Computed values

With r²SCAN, we obtain for Sc4MgIr5 [#123] a bulk modulus of 175 GPa.
With r²SCAN, we obtain for Ba2AuGeSi2 [#69] a bulk modulus of 59 GPa.
Calculations on Mg2GeS4 [#164] (lattice parameters set to Mg2SiS4 values) with r²SCAN yield a bulk modulus of 65 GPa.
Calculations on CrPd5Te [P4/mmm] with MACE-MPA-0 (machine-learned potential) yield a bulk modulus of 113 GPa.